crystal & space group & theory & remark & result \\
\hline
TaNb$_{2}$AsBi$_{2}$ & No. 44 & GGA-PBEsol & - & bulk modulus B 137 GPa \\
Pt(111) [Fm$\bar{3}$m]/AlTaO$_{4}$(010) [Pbcn] interface & - & r2SCAN+rVV10 & this method failed a lab check: work of separation & separation work 1.11 J m-2 \\